We ran r²SCAN on As4AuPt3Sr2 (space group P-4m2, no. 115) and found that its ε′(633 nm) is -3.4 and its imaginary relative permittivity (2nk) at 633 nm is 9.8.
We ran r²SCAN on Cu2Na2S3 (space group C2/m, no. 12) and found that its ε′(633 nm) is 4.1 and its imaginary relative permittivity (2nk) at 633 nm is 3.0.
When KPtSn3 (space group I4mm, no. 107) is calculated with r²SCAN, the ε′(633 nm) is -6.0 and the imaginary relative permittivity (2nk) at 633 nm is 13.
When Ir6RuZn (space group P4/mmm, no. 123) is calculated with r²SCAN, the ε′(633 nm) is -27 and the imaginary relative permittivity (2nk) at 633 nm is 47.
We ran r2SCAN+rVV10 on Bi2Tl (space group P6/mmm, no. 191) and found that its ε′(633 nm) is -21 and its imaginary relative permittivity (2nk) at 633 nm is 18.
We ran r2SCAN+rVV10 on Ca2RhSi (space group R3m) and found that its ε′(633 nm) is -6.9 and its imaginary relative permittivity (2nk) at 633 nm is 5.9.
We ran r²SCAN on AgLa4NSi (space group Cmcm, no. 63) and found that its ε′(633 nm) is -0.24 and its imaginary relative permittivity (2nk) at 633 nm is 15.
When CH5S (space group Cc, no. 9) is calculated with r2SCAN+rVV10, the ε′(633 nm) is -0.48 and the imaginary relative permittivity (2nk) at 633 nm is 0.15.
When Co2IrNiSc4 (space group R-3m, no. 166) is calculated with r²SCAN, the ε′(633 nm) is 1.5 and the imaginary relative permittivity (2nk) at 633 nm is 15.
We ran r²SCAN on Ti5TaOs4 (space group P4/mmm) and found that its ε′(633 nm) is 23 and its imaginary relative permittivity (2nk) at 633 nm is 25.
When Pd3Sn2 (space group Ibam) is calculated with r²SCAN, the ε′(633 nm) is -5.9 and the imaginary relative permittivity (2nk) at 633 nm is 16.
We ran r²SCAN on Au2PdSr2 (space group C2/m, no. 12) and found that its ε′(633 nm) is -0.32 and its imaginary relative permittivity (2nk) at 633 nm is 10.
When HfIrRhZn (space group F-43m, no. 216) is calculated with r²SCAN, the ε′(633 nm) is -5.6 and the imaginary relative permittivity (2nk) at 633 nm is 18.
When Ni2Sc2Si3 (space group Cmcm, no. 63) is calculated with r²SCAN, the ε′(633 nm) is 5.1 and the imaginary relative permittivity (2nk) at 633 nm is 23.
When Bi2Y (space group I4/mcm, no. 140) is calculated with r2SCAN+rVV10, the ε′(633 nm) is 2.2 and the imaginary relative permittivity (2nk) at 633 nm is 16.
When InMgNbZn (space group Pmmm, no. 47) is calculated with r²SCAN, the ε′(633 nm) is 6.5 and the imaginary relative permittivity (2nk) at 633 nm is 18.
We ran r2SCAN+rVV10 on AsNi2S2 (space group P6_3/mmc, no. 194) and found that its ε′(633 nm) is 1.9 and its imaginary relative permittivity (2nk) at 633 nm is 19.
When AgAuSr (space group P-6m2, no. 187) is calculated with r²SCAN, the ε′(633 nm) is -6.5 and the imaginary relative permittivity (2nk) at 633 nm is 15.
When Y4PdAg (space group F-43m) is calculated with r²SCAN, the ε′(633 nm) is -0.40 and the imaginary relative permittivity (2nk) at 633 nm is 21.
We ran r²SCAN on CGaMoV (space group P-3m1, no. 164) and found that its ε′(633 nm) is 5.0 and its imaginary relative permittivity (2nk) at 633 nm is 19.
When GaHf4P (space group I422, no. 97) is calculated with r²SCAN, the ε′(633 nm) is 4.5 and the imaginary relative permittivity (2nk) at 633 nm is 16.
We ran r²SCAN on LaNi2Sn (space group Pnma, no. 62) and found that its ε′(633 nm) is -0.23 and its imaginary relative permittivity (2nk) at 633 nm is 23.
When GeHfTe (space group P4/nmm, no. 129) is calculated with r²SCAN, the ε′(633 nm) is 10 and the imaginary relative permittivity (2nk) at 633 nm is 7.0.
When Pd7Te (space group Fm-3m, no. 225) is calculated with r²SCAN, the ε′(633 nm) is -10 and the imaginary relative permittivity (2nk) at 633 nm is 24.
We ran r²SCAN on ScNi5 (space group Cmmm) and found that its ε′(633 nm) is -4.6 and its imaginary relative permittivity (2nk) at 633 nm is 25.
We ran r²SCAN on LaMg2 (space group P6/mmm, no. 191) and found that its ε′(633 nm) is -13 and its imaginary relative permittivity (2nk) at 633 nm is 19.
We ran r2SCAN+rVV10 on As2PSbY4 (space group P2/m, no. 10) and found that its ε′(633 nm) is 7.7 and its imaginary relative permittivity (2nk) at 633 nm is 10.
We ran r²SCAN on BiNi5Si (space group P4/mmm, no. 123) and found that its ε′(633 nm) is -7.1 and its imaginary relative permittivity (2nk) at 633 nm is 17.
We ran r2SCAN+rVV10 on BiInSn2 (space group P4/mmm, no. 123) and found that its ε′(633 nm) is -29 and its imaginary relative permittivity (2nk) at 633 nm is 21.
We ran r2SCAN+rVV10 on TiTaSe (space group P4/nmm) and found that its ε′(633 nm) is 6.8 and its imaginary relative permittivity (2nk) at 633 nm is 13.
When NbPS (space group Immm, no. 71) is calculated with r²SCAN, the ε′(633 nm) is 13 and the imaginary relative permittivity (2nk) at 633 nm is 12.
We ran r²SCAN on RhPb (space group P6/mmm) and found that its ε′(633 nm) is -4.0 and its imaginary relative permittivity (2nk) at 633 nm is 21.